Task: estimate the BLYP result for SnHgMg2 (Fm-3m).
Answer: conventional cell volume (16 atoms) 381.2 Å³ and volume per atom 23.82 Å³

Task: estimate the r2SCAN result for weberite-type AlZnNa2F7.
Answer: volume of the conventional unit cell (44 atoms) 522.7 Å³